| Compound | Symmetry | System | Functional | Result | measured |
|---|---|---|---|---|---|
| GaAlN2 | P4/mmm | -1.2% biaxial strain in the (001) plane | PBEsol+D3 | volume 8.7 Å³/atom | - |
| Lu2Hf2O7 (lutetium hafnium oxide) | P1, triclinic | - | r²SCAN | density 10.02 g/cm³; energy above competing phases 38 meV/atom; cohesive energy 7.56 eV/atom | Lu2Hf2O7 (defect-fluorite, Fm-3m): density = 9.95 g/cm³ |
| ordered TlBiTe0.5Se1.5 | Cm, monoclinic | - | PET-OMAD-S (machine-learned potential) | transverse speed of sound in a polycrystal 1.462 km/s; elastic Debye temperature 156.5 K | - |
| Cd2HgSe3 (cadmium mercury selenide) | I-4m2, tetragonal | - | GGA-PBEsol | elastic constant C44 22.07 GPa; Poisson's ratio (Hill average) 0.369; longitudinal speed of sound in a polycrystal 3.346 km/s; transverse speed of sound in a polycrystal 1.525 km/s; elastic Debye temperature 167.5 K | - |